r2SCAN+rVV10 predicts that Ba2Bi (Pnma) has a magnetisation of 0.088 T and a spin polarisation at Fermi level of 35 %.
r2SCAN + SOC predicts that Rb2Pd3S4 (rubidium palladium sulfide) (Fmmm) (remark: The undoped crystal's own electrons and holes change the coefficient by 10 μV/K or more up to 10¹⁸ per cm³ at 900 K, and the second set's often at heavier doping and lower temperature too. Those values hang on the gap, and on giving electrons and holes the same relaxation time. r2SCAN usually makes a gap too narrow. HSE06 gives these bands a gap of 2.20 eV) has a undoped conductivity over relaxation time (900 K) of 0.0037 ×10¹⁸ per Ω m s.
r²SCAN gives the Sc-V-Ga compound ScV2Ga4 (I4/mmm) an electrons per atom (filled shells, Sc 3d) of 1.9, a band centre from the Fermi level (filled shells, Sc 3d) of -1.91 eV, an electrons per atom (filled shells, V 3d) of 4.0, a band centre from the Fermi level (filled shells, V 3d) of -1.66 eV, an electrons per atom (filled shells, Ga 4s) of 1.1 and a band centre from the Fermi level (filled shells, Ga 4s) of -7.14 eV.
r2SCAN + SOC predicts that the V-Rh-Pt compound VRh3Pt12 (P4/mmm) has an orbital moments (spins along c, V) of 0.042 μB and an orbital moments (spins along [110], V) of 0.046 μB.
r²SCAN predicts that BaNaO9P3 (P212121) (T = 600 K) has a lattice thermal conductivity (b) of 0.80 W/(m K) and a lattice thermal conductivity (c) of 0.77 W/(m K).
SevenNet-l3i5+D3(BJ) (machine-learned potential) predicts that LaNbO4 (I41/a) has a formation energy of -3.1 eV/atom.
PBEsol predicts that HfSn3O8 (hafnium tin oxide) (P-4m2) (ε_[001] = -1.5%, uniaxial) has a lowest optical phonon at the zone centre (negative if imaginary) of 42.78 cm⁻¹, a mean electronic relative permittivity of 4.182, a long-wavelength refractive index (mean over directions) of 2.045 and a birefringence (extraordinary less ordinary index) of 0.018.
r²SCAN gives iridium ditelluride (C2/m) a permittivity at 633 nm (ε1) of 17 and a permittivity at 633 nm (ε2) of 16.
r²SCAN predicts that Y2Ni12As7 (yttrium nickel arsenide) (P-6) has an electrons per atom (filled shells, As 4p) of 3.9 and a band centre from the Fermi level (filled shells, As 4p) of -5.03 eV.
r2SCAN + SOC predicts that holes in the valence band of La-Mg-Sn compound LaMgSn2 (I-42m) (remark: The undoped crystal's own electrons and holes change the coefficient by 10 μV/K or more up to 10²¹ per cm³ at 300 K, up to 10²¹ at 600 K and up to 10²¹ at 900 K, and the second set's often at heavier doping and lower temperature too. Those values hang on the overlap, and on giving electrons and holes the same relaxation time. r2SCAN can close a real gap. HSE06 gives these bands no gap) has a Seebeck coefficient at 600 K (doping 1e+18 per cm³) of 9 μV/K, a Seebeck coefficient at 600 K (doping 1e+19 per cm³) of 9 μV/K, a Seebeck coefficient at 600 K (doping 1e+20 per cm³) of 11 μV/K and a Seebeck coefficient at 600 K (doping 1e+21 per cm³) of 25 μV/K.
r²SCAN gives La2PdPt4Sb3 (lanthanum palladium platinum antimonide) (P-4m2) a colour CIELAB (L*) of 75, a colour CIELAB (a*) of -3, a colour CIELAB (b*) of 7 and a colour CIELAB (C*) of 8.
r²SCAN gives YSc2N (yttrium scandium nitride) (R-3m) a resistivity times mean free path along worst axis of 46.5 ×10⁻¹⁶ Ω m².
r²SCAN predicts that Cd3ZnF8 (cadmium zinc fluoride) (Pm-3m) has an electron effective mass of 0.41 m_e.
r²SCAN predicts that Sr4Pt3Au (Pmm2) has a bulk modulus of 54 GPa.
r²SCAN gives YBi2NpO8 (yttrium bismuth neptunium oxide) (Cmmm) an energy above hull of 94 meV/atom, a cohesive energy of 5.30 eV/atom, a density of 7.58 g/cm³ and a formation energy with spin-orbit coupling of -2.273 eV/atom.
r²SCAN predicts that TiFe6Al (P4/mmm) has a colour CIELAB (L*) of 80, a colour CIELAB (a*) of 3, a colour CIELAB (b*) of 1 and a colour CIELAB (C*) of 3.
HSE06 predicts that AgFHO (P212121) has a sizes of the largest moments within atomic spheres (Ag) of 0.52 μB.
r²SCAN predicts that Gd-155 Moessbauer spectrometry of Cl2Gd2O7Ta2 (C2/m) has an isomer shift against a source in SmPd3 (Gd) of 0.61 mm/s, a quadrupole coupling (Gd) of 1.44 mm/s, a field gradient Vzz (Gd) of 3.27 ×10²¹ V/m² and a field gradient's asymmetry (Gd) of 0.40.
r2SCAN+rVV10 predicts that the (0001) surface plane of ThMg4As4 (thorium magnesium arsenide) (R-3m) has a surface energy of 0.8 J/m2.
PBEsol gives SrCaGe2Se4 (P2/m) (+1.2% biaxial strain in the (001) plane) (remark: without LO-TO splitting) a highest zone-center phonon of 202 cm-1.
r2SCAN+rVV10 gives PdO2 (R-3m) (at 600 K) a lattice thermal conductivity (a) of 130 W/(m K), a lattice thermal conductivity (b) of 130 W/(m K) and a lattice thermal conductivity (c) of 3.2 W/(m K).
r2SCAN+rVV10 predicts that cubic HoTe (100) on top of hexagonal WC (10-10) has a work of separation of 2.67 J/m², a shortest distance across of 2.30 Å and a contact potential of -2.15 eV.
r²SCAN gives CNP2Zr4 (P-3m1) an interband ε2 (0.5 eV) of 26, an interband ε2 (0.75 eV) of 16, an interband ε2 (1 eV) of 23, an interband ε2 (1.25 eV) of 25, an interband ε2 (1.5 eV) of 23 and an interband ε2 (2 eV) of 15.
r2SCAN with HSE06 band edges predicts that interstitial Pr in Pr2(HPO3)3·H2O (P21/c) (in equilibrium with the phases into which the crystal would decompose) has a formation energy with Fermi level in mid gap of 6.21 eV.